At the DFT (r2SCAN) level, Pt4InSn7 in #215 shows a linear CTE α_avg (300 K) of 11.84 ×10⁻⁶ K⁻¹, a Grüneisen coefficient at a temperature of 300 K of 2.098, an isobaric heat capacity at room temperature of 300.2 J/(mol K) and an entropy at 298.15 K of 506.6 J/(mol K). At the DFT (r2SCAN) level, W4Mo5 in I4/mmm shows an energy above the convex hull of 12 meV/atom, an E_coh of 6.66 eV/atom, a DOS at EF of 0.45 per eV per atom, a bare electronic specific heat coefficient γ of 9.45 mJ/(mol K²), a ρ_calc of 14.23 g/cm³ and a ΔEf with SOC of 0.012 eV/atom.